Simulation summary

When CaLaIrAu intermetallic in No. 38 is calculated with PBEsol, the volume of the unit cell (Z = 2) is 189.6 Å³.
We ran PET-OMAD-S+D3(BJ) (machine-learned potential) on BrI₂ in No. 1 and found that its volume of the unit cell is 215.3 Å³, its number of formula units Z is 2 and its volume per atom is 35.89 Å³.